{"formula": "ThPd3", "sg": "Pm-3m, No. 221", "xc": "r²SCAN", "unit cell volume (4 atoms) [Å³]": 73.96}
{"formula": "LaPtNiAl", "sg": "R3m, No. 160", "xc": "SCAN+rVV10", "unit cell volume (hexagonal axes, 12 atoms) [Å³]": 232.1}
{"formula": "HfNb3CN2", "sg": "Imm2, No. 44", "xc": "GGA-PBEsol", "unit cell volume [Å³]": 171.4, "number of formula units Z": 2}
{"formula": "CaMgTe2", "sg": "R-3m, No. 166", "xc": "r²SCAN", "unit cell volume (hexagonal axes) [Å³]": 351.8, "number of atoms in the cell": 12}
{"formula": "BaCa4Te5", "sg": "R-3m", "xc": "r2SCAN+rVV10", "unit cell volume (hexagonal axes, 30 atoms) [Å³]": 1021, "volume per atom [Å³]": 34.05}
{"formula": "TiPt2Al5", "sg": "I4/mmm, No. 139", "xc": "PET-OMAD-S (machine-learned potential)", "unit cell volume [Å³]": 240.5, "number of atoms in the cell": 16}
{"formula": "KTa4O8F5", "sg": "C2221, No. 20", "xc": "r²SCAN", "unit cell volume (Z = 4) [Å³]": 1056}
{"formula": "ordered Hf0.5Zr0.5V5", "sg": "C2/m, No. 12", "xc": "GGA-PBEsol", "unit cell volume [Å³]": 345.1, "number of atoms in the cell": 24, "volume per atom [Å³]": 14.38}
{"formula": "ordered BiSbSe1.5S0.5Te", "sg": "Pm, No. 6", "xc": "PET-OMAD-S+D3(BJ) (machine-learned potential)", "unit cell volume [Å³]": 267.5, "number of atoms in the cell": 10, "volume per atom [Å³]": 26.75}
{"formula": "Ti3Si", "sg": "Pm-3n, No. 223", "xc": "r²SCAN", "unit cell volume (8 atoms) [Å³]": 124.6}
{"formula": "Ta4Ni5Ir3", "sg": "C2/m, No. 12", "xc": "HSEsol", "unit cell volume (Z = 2) [Å³]": 323.1}
{"formula": "FeCo4", "sg": "R-3m", "xc": "GGA-PBEsol", "unit cell volume (hexagonal axes, 15 atoms) [Å³]": 158.6}
{"formula": "ordered Sr0.75Ca0.25NiO2", "sg": "Pm, No. 6", "xc": "r²SCAN", "unit cell volume (16 atoms) [Å³]": 200.2}
{"formula": "Nb2C", "sg": "Pnnm", "xc": "MACE-MPA-0 (machine-learned potential)", "unit cell volume [Å³]": 84.17, "number of formula units Z": 2}
{"formula": "Cs6BiSb", "sg": "P4/mmm, No. 123", "xc": "PET-OMAD-S+D3(BJ) (machine-learned potential)", "unit cell volume [Å³]": 341.8, "number of atoms in the cell": 8}
{"formula": "BaCuNiGa", "sg": "R3m, No. 160", "xc": "MACE-MPA-0 (machine-learned potential)", "unit cell volume (hexagonal axes) [Å³]": 274.4, "number of formula units Z": 3}